First-principles data

When tetragonal BaPdBi2 (P4/nmm) is calculated with DFT (r2SCAN), the unit cell volume is 256.7 Å³ and the number of formula units Z is 2.